DFT results

Compound	Space group	Method	Result
Sc2IrO6	P42/mnm	r2SCAN meta-GGA	mean linear thermal expansion (100 K) 0.7 ppm/K; mean linear thermal expansion (200 K) 2.9 ppm/K; mean linear thermal expansion (300 K) 4.3 ppm/K; mean linear thermal expansion (400 K) 5.1 ppm/K; mean linear thermal expansion (500 K) 5.5 ppm/K; mean linear thermal expansion (700 K) 5.9 ppm/K
cubic Zn2Ti3O8	-	r2SCAN meta-GGA	mean linear thermal expansion (200 K) 4.2 ppm/K; mean linear thermal expansion (300 K) 5.7 ppm/K; mean linear thermal expansion (400 K) 6.6 ppm/K; mean linear thermal expansion (500 K) 7.0 ppm/K; mean linear thermal expansion (700 K) 7.5 ppm/K; mean linear thermal expansion (1000 K) 7.8 ppm/K
GdScO3	Pnma	r2SCAN meta-GGA	mean linear thermal expansion (1000 K) 9.2 ppm/K; mean linear thermal expansion (1300 K) 9.3 ppm/K
ZnGeN2	I-42d	r2SCAN meta-GGA	mean linear thermal expansion (1000 K) 6.6 ppm/K; mean linear thermal expansion (1300 K) 6.7 ppm/K
Y2Ge2O7	P43212	r2SCAN meta-GGA	mean linear thermal expansion (1000 K) 5.7 ppm/K; mean linear thermal expansion (1300 K) 5.8 ppm/K
RuIr3O8	Immm	r2SCAN meta-GGA	mean linear thermal expansion (100 K) 0.9 ppm/K; mean linear thermal expansion (200 K) 2.4 ppm/K; mean linear thermal expansion (300 K) 3.6 ppm/K; mean linear thermal expansion (400 K) 4.4 ppm/K; mean linear thermal expansion (500 K) 4.9 ppm/K; mean linear thermal expansion (700 K) 5.4 ppm/K
EuFe2As2	I4/mmm	r2SCAN meta-GGA	mean linear thermal expansion (100 K) 11.2 ppm/K; mean linear thermal expansion (200 K) 14.1 ppm/K; mean linear thermal expansion (300 K) 14.8 ppm/K; mean linear thermal expansion (400 K) 14.9 ppm/K; mean linear thermal expansion (500 K) 14.9 ppm/K; mean linear thermal expansion (700 K) 14.8 ppm/K
Al5C3N	P63mc	r2SCAN meta-GGA	mean linear thermal expansion (1300 K) 7.9 ppm/K
L12 ZrIr3	Pm-3m	r2SCAN meta-GGA	mean linear thermal expansion (100 K) 4.9 ppm/K; mean linear thermal expansion (200 K) 6.5 ppm/K; mean linear thermal expansion (300 K) 6.9 ppm/K; mean linear thermal expansion (400 K) 7.0 ppm/K; mean linear thermal expansion (500 K) 7.1 ppm/K; mean linear thermal expansion (700 K) 7.3 ppm/K
V3S	P42/nbc	r2SCAN meta-GGA	mean linear thermal expansion (1000 K) 9.6 ppm/K; mean linear thermal expansion (1300 K) 9.8 ppm/K
Ta3AlC2 MAX phase	-	r2SCAN meta-GGA	mean linear thermal expansion (100 K) 2.9 ppm/K; mean linear thermal expansion (200 K) 4.8 ppm/K; mean linear thermal expansion (300 K) 5.7 ppm/K; mean linear thermal expansion (400 K) 6.2 ppm/K; mean linear thermal expansion (500 K) 6.5 ppm/K; mean linear thermal expansion (700 K) 6.8 ppm/K
Cu3Au-type MnZn3	-	r2SCAN meta-GGA	mean linear thermal expansion (100 K) 13.9 ppm/K; mean linear thermal expansion (200 K) 18.6 ppm/K; mean linear thermal expansion (300 K) 19.8 ppm/K; mean linear thermal expansion (400 K) 20.0 ppm/K; mean linear thermal expansion (500 K) 20.0 ppm/K; mean linear thermal expansion (700 K) 21.0 ppm/K